CaSnP [P4/nmm]
functional: r2SCAN+rVV10
Bader partial charge averaged over Ca sites: 1.46 e
Bader partial charge averaged over Sn sites: 0.10 e
Bader partial charge averaged over P sites: -1.56 e

LaMgPt [Pnma]
functional: DFT-r2SCAN
Bader partial charge averaged over La sites: 1.38 e
Bader partial charge averaged over Mg sites: 1.41 e
Bader partial charge averaged over Pt sites: -2.79 e

CsTlAg2F6 [R3]
functional: DFT-r2SCAN
Bader partial charge averaged over Cs sites: 0.92 e
Bader partial charge averaged over Tl sites: 1.89 e
Bader partial charge averaged over Ag sites: 0.79 e
Bader partial charge averaged over F sites: -0.73 e

Sn3PS4F3 [R3]
functional: DFT-r2SCAN
Bader partial charge averaged over Sn sites: 1.38 e
Bader partial charge averaged over P sites: 1.62 e
Bader partial charge averaged over S sites: -0.84 e
Bader partial charge averaged over F sites: -0.80 e

TbFe4Al8 [I4/mmm]
functional: DFT-r2SCAN
Bader partial charge averaged over Tb sites: 1.40 e
Bader partial charge averaged over Fe sites: -1.90 e
Bader partial charge averaged over Al sites: 0.77 e

K3Na2LiI6 [C2/m]
functional: r2SCAN+rVV10
Bader partial charge averaged over K sites: 0.82 e
Bader partial charge averaged over Na sites: 0.87 e
Bader partial charge averaged over Li sites: 0.92 e
Bader partial charge averaged over I sites: -0.85 e

Mn5Sb(PO4)6 [P1]
functional: r2SCAN+U
Bader partial charge averaged over Mn sites: 1.85 e
Bader partial charge averaged over Sb sites: 3.25 e
Bader partial charge averaged over P sites: 3.90 e
Bader partial charge averaged over O sites: -1.49 e

Sr2CaPdPt6B2 [R-3m]
functional: DFT-r2SCAN
Bader partial charge averaged over Sr sites: 1.36 e
Bader partial charge averaged over Ca sites: 1.45 e
Bader partial charge averaged over Pd sites: -0.51 e
Bader partial charge averaged over Pt sites: -0.73 e
Bader partial charge averaged over B sites: 0.36 e

Na2HfSnTe4 [P2/m]
functional: r2SCAN+rVV10
Bader partial charge averaged over Na sites: 0.85 e
Bader partial charge averaged over Hf sites: 1.86 e
Bader partial charge averaged over Sn sites: 0.77 e
Bader partial charge averaged over Te sites: -1.08 e

Li2ScNpTe4 [P2/m]
functional: r2SCAN+rVV10
Bader partial charge averaged over Li sites: 0.90 e
Bader partial charge averaged over Sc sites: 1.71 e
Bader partial charge averaged over Np sites: 1.63 e
Bader partial charge averaged over Te sites: -1.29 e

TaCoSi [Pnma]
functional: DFT-r2SCAN
Bader partial charge averaged over Ta sites: 1.26 e
Bader partial charge averaged over Co sites: -0.67 e
Bader partial charge averaged over Si sites: -0.59 e

Dy2Fe3Si5 [P4/mnc]
functional: DFT-r2SCAN
Bader partial charge averaged over Dy sites: 1.50 e
Bader partial charge averaged over Fe sites: -0.41 e
Bader partial charge averaged over Si sites: -0.36 e

Ag2GaAl4 [R-3m]
functional: DFT-r2SCAN
Bader partial charge averaged over Ag sites: -0.80 e
Bader partial charge averaged over Ga sites: -0.75 e
Bader partial charge averaged over Al sites: 0.59 e

Y4RhAl [F-43m]
functional: DFT-r2SCAN
Bader partial charge averaged over Y sites: 1.14 e
Bader partial charge averaged over Rh sites: -2.72 e
Bader partial charge averaged over Al sites: -1.64 e

Ti10Sn6Si [P-31m]
functional: DFT-r2SCAN
Bader partial charge averaged over Ti sites: 1.09 e
Bader partial charge averaged over Sn sites: -1.54 e
Bader partial charge averaged over Si sites: -1.67 e

Fe7Sn8 [P2/m]
functional: DFT-r2SCAN
Bader partial charge averaged over Fe sites: 0.02 e
Bader partial charge averaged over Sn sites: -0.01 e

La3NiWO6S3 [P6_3/m]
functional: DFT-r2SCAN
Bader partial charge averaged over La sites: 2.14 e
Bader partial charge averaged over Ni sites: 0.80 e
Bader partial charge averaged over W sites: 3.05 e
Bader partial charge averaged over O sites: -1.24 e
Bader partial charge averaged over S sites: -0.94 e

CaAg2F4 [Cmmm]
functional: DFT-r2SCAN
Bader partial charge averaged over Ag sites: 0.76 e
Bader partial charge averaged over Ca sites: 1.66 e
Bader partial charge averaged over F sites: -0.80 e

Sr2IrPd3As4 [P-4m2]
functional: DFT-r2SCAN
Bader partial charge averaged over Sr sites: 1.43 e
Bader partial charge averaged over Ir sites: -0.61 e
Bader partial charge averaged over Pd sites: -0.39 e
Bader partial charge averaged over As sites: -0.27 e

HfZrIr6 [P4/mmm]
functional: DFT-r2SCAN
Bader partial charge averaged over Hf sites: 1.90 e
Bader partial charge averaged over Zr sites: 1.85 e
Bader partial charge averaged over Ir sites: -0.63 e

Bi2MnCrO6 [P1]
functional: r2SCAN+U
Bader partial charge averaged over Bi sites: 1.94 e
Bader partial charge averaged over Mn sites: 1.82 e
Bader partial charge averaged over Cr sites: 1.87 e
Bader partial charge averaged over O sites: -1.26 e

Ti2TaC3 [Pnma]
functional: DFT-r2SCAN
Bader partial charge averaged over Ti sites: 1.79 e
Bader partial charge averaged over Ta sites: 2.08 e
Bader partial charge averaged over C sites: -1.88 e

Ba3YU2O9 [Cm]
functional: r2SCAN+U
Bader partial charge averaged over Ba sites: 1.58 e
Bader partial charge averaged over Y sites: 2.21 e
Bader partial charge averaged over U sites: 2.64 e
Bader partial charge averaged over O sites: -1.36 e

Rb2(SH)Br [P21/m]
functional: r2SCAN+rVV10
Bader partial charge averaged over Rb sites: 0.83 e
Bader partial charge averaged over H sites: -0.12 e
Bader partial charge averaged over S sites: -0.70 e
Bader partial charge averaged over Br sites: -0.84 e

V3Mo2Rh [P4/mmm]
functional: DFT-r2SCAN
Bader partial charge averaged over V sites: 0.81 e
Bader partial charge averaged over Mo sites: -0.61 e
Bader partial charge averaged over Rh sites: -1.19 e

Ta4VMo [P4/mmm]
functional: DFT-r2SCAN
Bader partial charge averaged over Ta sites: 0.08 e
Bader partial charge averaged over V sites: 0.30 e
Bader partial charge averaged over Mo sites: -0.61 e

Sc4Mg [I4/mmm]
functional: DFT-r2SCAN
Bader partial charge averaged over Mg sites: -0.73 e

Ag2Au7Ga2 [Immm]
functional: DFT-r2SCAN
Bader partial charge averaged over Ag sites: 0.27 e
Bader partial charge averaged over Au sites: -0.30 e
Bader partial charge averaged over Ga sites: 0.77 e

MgIrCu [Imma]
functional: DFT-r2SCAN
Bader partial charge averaged over Mg sites: 1.62 e
Bader partial charge averaged over Ir sites: -1.47 e
Bader partial charge averaged over Cu sites: -0.15 e

AgAu2Zn3 [Cmmm]
functional: DFT-r2SCAN
Bader partial charge averaged over Ag sites: -0.18 e
Bader partial charge averaged over Au sites: -0.69 e
Bader partial charge averaged over Zn sites: 0.52 e

CH5FO4PSc [P2_12_12_1]
functional: r2SCAN+rVV10
Bader partial charge averaged over Sc sites: 2.23 e
Bader partial charge averaged over H sites: 0.30 e
Bader partial charge averaged over C sites: -0.78 e
Bader partial charge averaged over P sites: 3.69 e
Bader partial charge averaged over O sites: -1.46 e
Bader partial charge averaged over F sites: -0.78 e

Hf6RuIr5 [P2/m]
functional: DFT-r2SCAN
Bader partial charge averaged over Hf sites: 1.72 e
Bader partial charge averaged over Ru sites: -1.23 e
Bader partial charge averaged over Ir sites: -1.82 e